Task: estimate the r2SCAN+rVV10 result for BaCuSeI (Cc).
Answer: D_calc 5.41 g/cm3, decomposition energy (negative if stable) 155 meV/atom and cohesive energy 3.92 eV/atom

Q: What does r2SCAN+rVV10 give for Li3WO3F3 (I-4m2)?
A: The D_calc is 4.97 g/cm3, the cohesive energy is 5.21 eV/atom and the density of states at the Fermi level is 0.023 per eV per atom.